r²SCAN+rVV10 predicts that Nb5Se8 (C2/m) has a net magnetic moment of 0.00 μB/formula unit.
WC gives TbInS2 (R-3m) (remark: another spin order may be lower) a total magnetic moment of 5.97 μB/formula unit.
r²SCAN predicts that MgMnIr4Ga2 (P4/mmm) has a M_tot of 0.00 μB per formula unit.
r²SCAN predicts that NaCrSnS4 (Pm) has a net magnetic moment per f.u. of 0.00 μ_B.
r²SCAN gives YHf8Ga3 (P4/mmm) a net magnetic moment of 0.00 μB per formula unit.
r²SCAN gives K4TcO4 (C2/m) a total magnetic moment of 0.00 μB per formula unit.
r²SCAN predicts that KCu2NiO6 (Cmcm) (remark: the magnetic order is undecided) has a M_tot of 3.0 μB per formula unit.
r²SCAN0 predicts that KPF6 (I4/m) has a net magnetic moment of 0.00 μB/formula unit.
r²SCAN predicts that Mg6ReO8 (Fm-3m) has a total spin moment of 0.00 μB per formula unit.
r²SCAN+U predicts that KCrF4 (P4/mbm) has a total spin moment per formula unit of 0.00 μB.
GGA-PBE gives CrTa3N4 (R-3m) (remark: doubtful; another spin order may be lower) a total spin moment per formula unit of 2.22 μB.
r²SCAN+U gives V2Mo3O12 (Pca2_1) a M_tot of 0.00 μB per formula unit.
r²SCAN predicts that ZrCo2As2 (I4/mmm) (remark: another spin order may be lower) has a magnetic moment of 1.46 μB/formula unit.
r²SCAN predicts that Y7ThN8 (P4/mmm) has a magnetic moment of 0.00 μB/formula unit.
r²SCAN+rVV10 gives K2ZnGeS4 (I-4) a net magnetic moment of 0.00 μB/formula unit.
r²SCAN+U+rVV10 gives NaSrMnBr5 (C2/c) a net magnetic moment per f.u. of 0.00 μ_B.